Computed values

Calculations on As2S3 (Pnma) with r2SCAN + SOC yield a r2SCAN band gap with spin-orbit coupling of 1.31 eV. Measurements on As2S3 (amorphous) find an optical gap of 2.32 eV (298 K, Tauc gap).